[r2SCAN+rVV10] PtRhTe4 (space group P2/m), (10-1) surface, ending in Te over Pt: work function = 5.18 eV
[DFT (PBEsol)] Na₂MnH₆ (space group Fm3̄m, #225): density = 1.852 g/cm³, mean distance to the nearest neighbour = 1.844 Å, lattice constant a = 7.266 Å, mean distance from Na to its 12 nearest neighbours = 2.575 Å
[r2SCAN+rVV10] Sr₃S₂I₂ (space group C2/m, #12): calculated band gap = 3.35 eV
[hybrid DFT (HSE06)] HgGa4As4Se (space group R3m): volume = 24.0 Å³ per atom
[DFT (r2SCAN)] V₃Te₂Se₂ (space group C2/m, #12), nonmagnetic calculation: density of states within about 0.4 eV of the Fermi level = 0.806 states/eV per atom, energy relative to the ferromagnetic start = 516.4 meV per V atom
[r2SCAN+rVV10] amorphous Hf36Si26Nb23Y15 oxide (remark: a learned potential made the glass): Cahill-Pohl minimum thermal conductivity at 300 K = 0.90 W/(m K), Cahill-Pohl minimum thermal conductivity at high temperature = 0.99 W/(m K), longitudinal speed of sound = 4.75 km/s, transverse speed of sound = 2.54 km/s
[r2SCAN with HSE06 band edges] Cd₂ZnO₃ (space group Imm2, #44), chromium atom occupying a zinc lattice site (Cr_{Zn}) (remark: further charges may be stable; Its formation energy is below zero at every Fermi level, so either the crystal takes up this defect in bulk, or a competing phase that would limit it isn't listed): transition level below conduction band (+3/+2) = 0.95 eV
[DFT (PBEsol)] InAl6Sb3As4 (space group C2/m): lowest optical phonon at the zone centre (negative if imaginary) = 44.00 cm⁻¹